[PET-OMat-S (machine-learned potential)] Cd₃CoS₂Se₂ in Amm2, no. 38: volume of the conventional unit cell (16 atoms) = 412.0 Å³
[HSEsol] BaLiSb in I4₁md, no. 109: unit-cell volume (Z = 4) = 371.9 Å³
[DFT-PBEsol] BiCuSeTe in R3̄m, no. 166: volume of the unit cell (hexagonal axes, Z = 6) = 632.7 Å³
[DFT-PBEsol] CuPt-ordered AsIn₂P: unit cell volume (hexagonal axes) = 321.5 Å³, number of formula units Z = 3, volume per atom = 26.79 Å³
[DFT (r2SCAN)] Na7Ag5Sb4O16 in P2: unit-cell volume = 418.3 Å³, number of formula units Z = 1, volume per atom = 13.07 Å³
[DFT-PBE] Ca2Sn2Se3Te3 in Cm: volume of the unit cell (20 atoms) = 642.7 Å³, volume per atom = 32.13 Å³
[DFT (r2SCAN)] B₄Fe₆YZr in Pmmm, no. 47: volume of the conventional unit cell = 132.8 Å³, number of formula units Z = 1
[DFT (r2SCAN)] isoferroplatinum (FePt₃): conventional cell volume (Z = 1) = 58.60 Å³, volume per atom = 14.65 Å³
[SevenNet-l3i5 (machine-learned potential)] LuY2Fe9 in R-3m: unit cell volume (hexagonal axes) = 542.4 Å³, number of atoms in the cell = 36
[DFT (r2SCAN)] MoN in Pm-3m: unit-cell volume (Z = 3) = 68.64 Å³
[SevenNet-l3i5 (machine-learned potential)] Cr₃Mo₃P₄Zr in P6̄m2, no. 187: unit cell volume = 155.6 Å³, number of atoms in the cell = 11
[DFT (r2SCAN)] InAl2GaAs3Sb in Cm: cell volume V (16 atoms) = 411.6 Å³